DFT results

Within r2SCAN, BaCaSn [P63mc] is found to have a formation energy of -0.7 eV atom⁻¹.
VNiAs [P-62m] was studied in LDA (remark: doubtful: it includes the strain energy of another functional's geometry), where its formation energy equals -0.4 eV atom⁻¹.
BaCaSi4 [P6/mmm] was studied in OFR2 (remark: doubtful: it includes the strain energy of another functional's geometry), where its formation energy equals -0.4 eV atom⁻¹.
Within r2SCAN, Zr5Ge3Si [P63/mcm] is found to have a formation energy of -0.9 eV atom⁻¹.
Y6AsN2S2 [C2/m] was studied in HSE06 (remark: doubtful: it includes the strain energy of another functional's geometry), where its formation energy equals -1.7 eV atom⁻¹.
beta-RbCuC2 was studied in MACE-MPA-0 (machine-learned potential), where its formation energy equals 0.2 eV atom⁻¹.
A random mixed crystal of Zr0.05W0.95S2 [R3m] was studied in r²SCAN+rVV10, where its formation energy equals -0.9 eV atom⁻¹.
LaSeF [P-6m2] was studied in PBEsol, where its formation energy equals -3.0 eV atom⁻¹.
Ca2Ga3Al [Cm] was studied in r2SCAN, where its formation energy equals -0.5 eV atom⁻¹.
Sn2AsTe [R-3m] was studied in LDA, where its formation energy equals -0.1 eV atom⁻¹.
Within r²SCAN+D3(BJ), BSH [P21/m] is found to have a formation energy of -0.3 eV atom⁻¹.
Zr3Al3Si2C4 [P-3m1] was studied in AM05, where its formation energy equals -0.3 eV atom⁻¹.
Within r²SCAN+rVV10, nevskite (BiSe) [P-3m1] is found to have a formation energy of -0.4 eV atom⁻¹. As measured, it has a formation enthalpy of -44 kJ/mol (298.15 K, solution calorimetry).
Tl2CeInCl6 [P21/c] was studied in r²SCAN+U, where its formation energy equals -1.7 eV atom⁻¹.
ScInGaCoO6 [R3] was studied in mBEEF (remark: doubtful: it includes the strain energy of another functional's geometry), where its formation energy equals -2.2 eV atom⁻¹.
Within HSE06+D3, In6S7 [P21/m] is found to have a formation energy of -0.7 eV atom⁻¹.
Within r2SCAN, Ca2PtPuO6 [C2/m] is found to have a formation energy of -2.6 eV atom⁻¹.
IrCu [P-3m1] was studied in r2SCAN, where its formation energy equals 0.0 eV atom⁻¹.
VSeF2 [P1] was studied in r²SCAN+U+rVV10, where its formation energy equals -2.2 eV atom⁻¹.
PrRu4P12 [Im-3] was studied in r²SCAN+rVV10, where its formation energy equals -0.8 eV atom⁻¹.
Within r2SCAN, Ni6RhZn2 [C2/m] is found to have a formation energy of -0.1 eV atom⁻¹.
Within r2SCAN, Ba4YNp3O12 [C2/m] is found to have a formation energy of -3.4 eV atom⁻¹.
Within r2SCAN, Li2Hg2In [P4/mbm] is found to have a formation energy of -0.3 eV atom⁻¹.
Within PBEsol, Sr3CaH8 [I4/mmm] is found to have a formation energy of -0.6 eV atom⁻¹.
Within PBEsol, MgB2O4 [I4/m] is found to have a formation energy of -2.5 eV atom⁻¹.
InSbO3 [R3m] was studied in LDA, where its formation energy equals -1.5 eV atom⁻¹.
Ca8Al [I4/mmm] was studied in r2SCAN, where its formation energy equals 0.0 eV atom⁻¹.
ErMoO4F [P21/c] was studied in r2SCAN, where its formation energy equals -3.1 eV atom⁻¹.
Within r2SCAN, V10Mn [C2/m] is found to have a formation energy of 0.0 eV atom⁻¹.
B6AlInSb6As2 [Fmm2] was studied in r2SCAN, where its formation energy equals 0.3 eV atom⁻¹.
IrB2 [Pmmn] was studied in r2SCAN, where its formation energy equals -0.1 eV atom⁻¹.
HfZrSnO5 [Cmc21] was studied in r²SCAN+rVV10, where its formation energy equals -3.0 eV atom⁻¹.